Q: What does r2SCAN give for ZrRhZn₂ (Fm3̄m, cubic)?
A: The centroid of the occupied rhodium d states is -2.20 eV.